Computed values

tetragonal K₂SBr₂Cl₄ [No. 87] by r2SCAN+rVV10 => conventional cell volume (18 atoms) 475.2 Å³
orthorhombic Ti₆Mn₃TlCd₂ [No. 65] by HISS+SOC => volume of the conventional unit cell (Z = 2) 377.1 Å³, volume per atom 15.71 Å³
hexagonal Hf₄AuGeN₂ [No. 187] by r2SCAN => unit cell volume (8 atoms) 124.0 Å³
tetragonal LiCu₂PS₄ [No. 121] by HSE06 => unit cell volume (16 atoms) 291.0 Å³, volume per atom 18.19 Å³